Within BEEF-vdW, Ba3ZnAlSn2 (Imm2) is found to have a volume of the unit cell (14 atoms) of 510.6 Å³. LiAlB4C4 (C2/m) was studied in DFT-r2SCAN, where its volume of the unit cell (40 atoms) equals 355.6 Å³. Within DFT-HSE06, tetragonal Al2Ga8RhIr (#97) is found to have a volume of the unit cell of 398.8 Å³ and a number of atoms in the cell of 24. monoclinic Pb2Tl2Se3 (#12) was studied in DFT-PBEsol, where its volume of the unit cell equals 415.3 Å³ and its number of atoms in the cell equals 14. tetragonal PbTlRbF4 (#107) was studied in DFT-r2SCAN, where its volume of the unit cell (Z = 2) equals 288.0 Å³. Within DFT-r2SCAN, NaFeF6 (R-3) is found to have a volume of the unit cell (hexagonal axes, 24 atoms) of 281.1 Å³ and a volume per atom of 11.71 Å³. tetragonal Ga2AgLiTe4 (#121) was studied in DFT-PBEsol, where its volume of the unit cell (16 atoms) equals 468.6 Å³ and its volume per atom equals 29.29 Å³. orthorhombic tungsten dioxydifluoride (#63) was studied in DFT (LDA), where its volume of the unit cell equals 243.2 Å³, its number of atoms in the cell equals 20 and its volume per atom equals 12.16 Å³. triclinic VCrO3F (#1) was studied in r²SCAN+U, where its volume of the unit cell (12 atoms) equals 123.1 Å³. Within DFT-r2SCAN, tetragonal HgPd2Ni (#123) is found to have a volume of the unit cell (Z = 1) of 60.92 Å³. IrCoPbO6 (P-31m) was studied in DFT-PBEsol (remark: doubtful), where its volume of the unit cell equals 213.2 Å³ and its number of formula units Z equals 2. orthorhombic AgFr4Br3 (#65) was studied in PET-MAD-S 1.6+D3(BJ) (machine-learned potential) (remark: doubtful: it relaxed to a cell whose proportions differ from the given one's by over 8%), where its volume of the unit cell (Z = 2) equals 773.3 Å³.